Computed values

UCa₂Cs₃Se₆ (space group C2/m, #12)
functional: r2SCAN+rVV10
electron mass parallel to the b-axis: 4.1 m₀
electron effective mass along a: 8.4 m₀
effective mass of electrons along the ab-plane normal: 34 m₀

Ni₄ZrHfB₄ (space group Cmmm, #65)
functional: DFT-r2SCAN
V/N: 10.2 Å^3/atom